Simulation summary

Ga2Co3 (P4/mmm, No. 123)
functional: DFT-r2SCAN
unit cell volume (Z = 2): 115.9 Å³